DFT results

## Rb2NaAu7(010) (Cmmm, No. 65)
r2SCAN results
work function Φ: 3.50 eV

## Pd3Ag(0001) (P63/mmc, No. 194), slab thickness = 6.9 Å
r2SCAN results
work function Φ: 5.10 eV

## RhCu4Zn5(101) (P4/mmm, No. 123), slab thickness = 11.6 Å
HSE06 results
work function Φ: 4.20 eV

## Sc3HfCo4 (Pmmm), (010) surface, ending in Sc2Co2 over ScHfCo2
r2SCAN results
work function Φ: 4.09 eV